Computed values

r2SCAN+rVV10 predicts that Rb₂VS₃ in #12 has a hole eff. mass (b direction) of 1.4 m_0 and a c-axis hole mass m_h,c of 28 m_0.

r²SCAN predicts that Al₂SiS in #122 has a high-frequency relative permittivity of 8.70, a lattice contribution to the permittivity ε_latt of 3.13, a refraction index of 2.95, an optical birefringence of 0.095, a below-gap reflectance of 0.244 and an optical polarizability of 14.9 Å³ per formula unit.